Calculated properties

Formula; Symmetry; Case; Functional; Remark; Result
tetragonal RbKMgH4; I4mm, tetragonal; at 10 GPa; DFT-PBEsol; -; ε(0) 6.3
triclinic Pb(AsF6)F; P-1, triclinic; (011) facet, terminated by PbF over F; r²SCAN+rVV10; -; E_surf 0.34 J/m2
monoclinic Hf3Pd4As4; Pm, monoclinic; -; HSE06 + SOC; -; "intrinsic S at 300 K -13 uV/K; intrinsic S at 600 K -7 uV/K; intrinsic S at 900 K 0 uV/K"
Al2Se5; I4/m; -2% uniaxial strain along [100]; DFT-PBEsol; -; "lowest zone-center optical phonon frequency (negative if imaginary) 97.87 1/cm; average high-frequency dielectric constant 10.60; directionally averaged long-wavelength refractive index 3.255"
rhombohedral sodium hexachlorotitanate (Na2TiCl6); R-3, rhombohedral; -; r²SCAN+rVV10; -; "ΔE_hull 15 meV/atom; cohesive energy 3.68 eV/atom; ρ_calc 2.38 g/cm3"
amorphous Zr0.7Tb0.3O1.13N0.48 in contact with GaN; -; -; r²SCAN with hybrid band edges; "a learned potential made the glass; 4f levels left out"; valence band offset (VBO, barrier for holes from the semiconductor into the insulator) -0.052 eV
tetragonal Ti2PdCu2; P4/nmm, tetragonal; -; DFT (r2SCAN); -; "EFG Vzz (Pd) -6.77 ×10²¹ V/m²; ηQ(Pd) 0.00; magnitude of the Pd quadrupole coupling constant 108 MHz; highest-frequency Pd NQR line 32.4 MHz"
orthorhombic Mn3HgS4; Pmm2, orthorhombic; -; DFT (LDA); not the ground state; calculated VBM–CBM gap 0.00 eV
monoclinic ordered Hf0.5Zr0.5S1.25Te0.75; Pm, monoclinic; isolated sheet, 2 layers; rVV10; -; cleavage energy 0.38 J/m2
hcp cobalt; P6_3/mmc, hexagonal; -1% uniaxial strain along [1-100]; EAM (force field); -; lowest zone-center optical phonon frequency (negative if imaginary) 159.4 1/cm
La2MgGeO6; R-3; Al on Mg's site, in the growth that favours it most; r²SCAN with HSE06 band edges; further charges may be stable; "E_form at the VBM (q = +1) -2.84 eV; E_form at the VBM (q = -1) 7.75 eV"
hexagonal CaCo3B2; P6/mmm, hexagonal; -; DFT (r2SCAN); -; "ε2^inter(0.5 eV) 54; ε2^inter(0.75 eV) 28; ε2^inter(1 eV) 15; ε2^inter(1.25 eV) 25; ε2^inter(1.5 eV) 20; ε2^inter(2 eV) 14"
cubic Pd5Cu5B2; F-43m, cubic; -; DFT (r2SCAN); -; N(EF) 0.29 per eV per atom
monoclinic manganese(III) oxychloride (MnOCl); P2_1/m, monoclinic; -; r²SCAN+U+rVV10; -; "hole mass 21° off [10−1] 0.98 m₀; hole effective mass along the b axis 3.0 m₀; hole mass 22° off [101] 18 m₀"
Sc3SiS2; Immm; -; r²SCAN with the coupling to phonons; -; Sommerfeld coefficient γ (r2SCAN, SOC-corrected where applicable) 4.98 mJ/(mol K²)
rhombohedral Ca2Cu3Ga6; R-3c, rhombohedral; -; DFT (r2SCAN); -; "shear modulus μ 35 GPa; Young's modulus of elasticity 90 GPa"